DFT results

Q: What does PBEsol give for Sc3MoCo4 (P4/mmm) (remark: another spin order may be lower)?
A: The magnetic moment is 2.90 μB/formula unit.

Task: estimate the r2SCAN result for MgCuGa (Amm2, #38).
Answer: magnetic moment 0.00 μB/formula unit

Q: What does HSEsol give for GaAl<sub>3</sub>O<sub>6</sub> (R3, #146)?
A: The net moment is 0.00 μB/formula unit.

Task: estimate the r2SCAN result for Na<sub>3</sub>Li<sub>2</sub>RuO<sub>4</sub> (C2, #5) (remark: another spin order may be lower).
Answer: net magnetic moment 3.0 μB per formula unit

Q: What does LDA give for CaOsRuO<sub>6</sub> (P312, #149)?
A: The magnetic moment is 0.00 μB per formula unit.

Q: What does PBEsol give for TaNb2Mo3Co7 (R3m)?
A: The total spin moment is 0.14 μB per formula unit.

Task: estimate the AM05 result for NiPt<sub>3</sub>Pd<sub>2</sub>Au<sub>2</sub> (Fmm2, #42) (remark: another spin order may be lower).
Answer: magnetic moment 1.32 μB/formula unit

Q: What does r2SCAN give for La<sub>2</sub>ScZrSnSiN (C2/m, #12) (remark: the magnetic order is undecided)?
A: The total spin moment per formula unit is 1.43 μB.